First-principles data

MgCdScN (R3m) | DFT-PBEsol | longitudinal wave velocity of the polycrystalline aggregate: 4.807 km/s | polycrystalline shear wave velocity: 2.455 km/s | Debye temperature derived from elastic moduli: 319.1 K
ScCu4Ga (F-43m) | DFT-HSE06 | longitudinal wave velocity of the polycrystalline aggregate: 5.195 km/s | polycrystalline shear wave velocity: 2.881 km/s | Debye temperature derived from elastic moduli: 396.8 K
EuMg2 (P6/mmm) | DFT-PBEsol | longitudinal wave velocity of the polycrystalline aggregate: 3.534 km/s | polycrystalline shear wave velocity: 2.110 km/s | Debye temperature derived from elastic moduli: 231.1 K
MnCo7 (Fm-3m) | MEAM (force field) | longitudinal wave velocity of the polycrystalline aggregate: 5.862 km/s | polycrystalline shear wave velocity: 3.032 km/s | Debye temperature derived from elastic moduli: 452.8 K
FeH3 (Pm-3m) | MACE-MPA-0 (machine-learned potential) | longitudinal wave velocity of the polycrystalline aggregate: 8.753 km/s | polycrystalline shear wave velocity: 5.162 km/s | Debye temperature derived from elastic moduli: 1030 K
TaWNb8 (P-1) | DFT-r2SCAN | longitudinal wave velocity of the polycrystalline aggregate: 4.795 km/s | polycrystalline shear wave velocity: 1.899 km/s | Debye temperature derived from elastic moduli: 245.5 K
CaLiZrIn (F-43m) | SevenNet-l3i5 (machine-learned potential) | longitudinal wave velocity of the polycrystalline aggregate: 4.027 km/s | polycrystalline shear wave velocity: 2.054 km/s | Debye temperature derived from elastic moduli: 236.7 K
Fe2NiSn3 (Cmmm) | DFT-r2SCAN | longitudinal wave velocity of the polycrystalline aggregate: 3.956 km/s | polycrystalline shear wave velocity: 1.993 km/s | Debye temperature derived from elastic moduli: 253.5 K
ordered Ga0.75Al0.25Sb0.25As0.75 (Amm2) | DFT-PBEsol | longitudinal wave velocity of the polycrystalline aggregate: 4.735 km/s | polycrystalline shear wave velocity: 2.704 km/s | Debye temperature derived from elastic moduli: 309.1 K
Ga2InAs2Sb (P3m1) | DFT-r2SCAN | longitudinal wave velocity of the polycrystalline aggregate: 4.338 km/s
Ti7InN2 (Fm-3m) | MACE-MPA-0 (machine-learned potential) | longitudinal wave velocity of the polycrystalline aggregate: 6.458 km/s | polycrystalline shear wave velocity: 3.607 km/s | Debye temperature derived from elastic moduli: 488.6 K
IrPd3 (Pm-3m), fixed IrRh3 cell | DFT-PBEsol | longitudinal wave velocity of the polycrystalline aggregate: 5.537 km/s | polycrystalline shear wave velocity: 2.746 km/s | Debye temperature derived from elastic moduli: 383.3 K
Ti8FeRuPd2 (I4/mmm) | DFT-PBEsol | longitudinal wave velocity of the polycrystalline aggregate: 6.134 km/s | polycrystalline shear wave velocity: 3.276 km/s | Debye temperature derived from elastic moduli: 443.2 K
GaAl4P4As (Cm) | DFT-PBEsol | longitudinal wave velocity of the polycrystalline aggregate: 6.934 km/s | polycrystalline shear wave velocity: 3.897 km/s | Debye temperature derived from elastic moduli: 469.0 K
Hf3VC4 (Pm-3m) | PET-OMAD-S (machine-learned potential) | longitudinal wave velocity of the polycrystalline aggregate: 6.287 km/s | polycrystalline shear wave velocity: 3.750 km/s | Debye temperature derived from elastic moduli: 548.6 K
ordered Ba0.5Sr0.5MgSi0.75Ge0.25 (I4mm) | DFT-PBEsol | longitudinal wave velocity of the polycrystalline aggregate: 4.608 km/s | polycrystalline shear wave velocity: 2.772 km/s | Debye temperature derived from elastic moduli: 306.4 K